Calculated properties

Mg3ZnSTe3 in R3m, no. 160 by HSE06 → calculated lowest direct band-gap energy E_dir 2.468 eV, polycrystalline shear modulus in the Voigt-Reuss-Hill approximation 16.91 GPa, VRH-averaged elastic modulus E 44.94 GPa, elastic stiffness constant C11 71.64 GPa, elastic stiffness constant C12 34.90 GPa, elastic stiffness constant C13 27.19 GPa